Simulation summary

Within r2SCAN, CsGaSI₂ in P-1, triclinic is found to have a volume of the unit cell of 431.2 Å³ and a number of formula units Z of 2.

HfTa₂Rh₄Al in P4/mmm, tetragonal was studied in PBE, where its volume of the unit cell equals 125.8 Å³ and its number of formula units Z equals 1.

CsKMg2SbAs in Imm2 was studied in HSE06, where its volume of the unit cell equals 784.5 Å³, its number of atoms in the cell equals 24 and its volume per atom equals 32.69 Å³.

Cu₂HgSnSTe₂Se in Cm, monoclinic was studied in HSE06, where its volume of the unit cell (16 atoms) equals 428.0 Å³.

CoPtAl₆ in P-6m2, hexagonal was studied in MACE-MPA-0 (machine-learned potential), where its volume of the unit cell equals 119.6 Å³ and its number of formula units Z equals 1.

Within PBEsol, HfNiCuAl in F-43m, cubic is found to have a volume of the unit cell of 224.3 Å³, a number of formula units Z of 4 and a volume per atom of 14.02 Å³.

NiWO4 in P2/c was studied in r2SCAN (remark: not the ground state), where its volume of the unit cell equals 127.2 Å³ and its number of atoms in the cell equals 12.

BaLaIn₂ in P4/mmm, tetragonal was studied in PET-OMAD-S (machine-learned potential), where its volume of the unit cell (Z = 1) equals 131.4 Å³.

wurtzite GaN in P63mc was studied in r2SCAN+D3, where its volume of the unit cell (4 atoms) equals 45.08 Å³ and its volume per atom equals 11.27 Å³.

K₃Ru₄P₄ in I4/mmm, tetragonal was studied in r2SCAN, where its volume of the unit cell equals 537.0 Å³, its number of formula units Z equals 2 and its volume per atom equals 24.41 Å³.

Within PBEsol, BeMg2SSe2 in Imm2 is found to have a volume of the unit cell (12 atoms) of 259.4 Å³.

Ga₃NSb₂ in I-4m2, tetragonal was studied in PBEsol, where its volume of the unit cell (Z = 2) equals 260.6 Å³ and its volume per atom equals 21.72 Å³.

Within r2SCAN, AgCuZr2S4 in C2/m is found to have a volume of the unit cell of 290.4 Å³ and a number of atoms in the cell of 16.

Within vdW-DF3-opt2, C14 ZrAl₂ in P6₃/mmc, hexagonal is found to have a volume of the unit cell (Z = 4) of 209.9 Å³.

Within r2SCAN, LiEu₂N in R-3m, rhombohedral is found to have a volume of the unit cell (hexagonal axes, 12 atoms) of 303.6 Å³ and a volume per atom of 25.30 Å³.

Within MACE-MPA-0 (machine-learned potential), Pd₂ZnIn in Fm-3m, cubic is found to have a volume of the unit cell of 260.2 Å³ and a number of formula units Z of 4.

MoI₃ in R-3, rhombohedral was studied in r2SCAN+U+rVV10, where its volume of the unit cell (hexagonal axes) equals 880.3 Å³, its number of formula units Z equals 6 and its volume per atom equals 36.68 Å³.

Within r2SCAN, PX-phase PbTiO₃ is found to have a volume of the unit cell of 589.3 Å³ and a number of formula units Z of 8.

Cu₂CdSiS₄ in I-42m, tetragonal was studied in PBEsol, where its volume of the unit cell equals 300.2 Å³ and its number of atoms in the cell equals 16.

Within r2SCAN+rVV10, La6BiSb2Se3 in C2/m is found to have a volume of the unit cell of 759.1 Å³ and a number of atoms in the cell of 24.

Within PBE, NaFeF₄ in P-3, trigonal is found to have a volume of the unit cell of 240.3 Å³ and a number of formula units Z of 3.

Ga₄AsBi₃ in R3m, rhombohedral was studied in HSE06, where its volume of the unit cell (hexagonal axes, 24 atoms) equals 712.4 Å³.

Within r2SCAN, BaCa₂MoO₆ in R-3, rhombohedral is found to have a volume of the unit cell (hexagonal axes) of 497.1 Å³ and a number of formula units Z of 3.

zircon ScVO₄ was studied in r2SCAN, where its volume of the unit cell (24 atoms) equals 281.3 Å³.

Within PBEsol, SrMg₅Se₆ in C2/m, monoclinic is found to have a volume of the unit cell of 523.9 Å³, a number of formula units Z of 2 and a volume per atom of 21.83 Å³.

MnNi₁₀ in C2/m, monoclinic was studied in PBEsol, where its volume of the unit cell equals 231.8 Å³ and its number of formula units Z equals 2.

In₂AsSb in P-4m2, tetragonal was studied in SCAN, where its volume of the unit cell (4 atoms) equals 125.0 Å³.

Within r2SCAN, Hf₂ZrGa in P4/mmm, tetragonal is found to have a volume of the unit cell of 80.08 Å³, a number of atoms in the cell of 4 and a volume per atom of 20.02 Å³.

Sn₂Ge₇Si₃ in P3m1, trigonal was studied in MACE-MPA-0 (machine-learned potential), where its volume of the unit cell equals 293.9 Å³ and its number of formula units Z equals 1.

Within r2SCAN, Co₄Al₄SiGe in C2/m, monoclinic is found to have a volume of the unit cell of 258.8 Å³, a number of atoms in the cell of 20 and a volume per atom of 12.94 Å³.

Within LDA, AlCu in P3m1 is found to have a volume of the unit cell (Z = 2) of 52.56 Å³.

B27 TiSi was studied in HSE06+D3, where its volume of the unit cell equals 110.6 Å³ and its number of formula units Z equals 4.